{"compound": "LiInO2 (lithium indium oxide)", "space_group": "P41212", "method": "PBEsol", "volume of the unit cell (Z = 4) [Å³]": 215.5}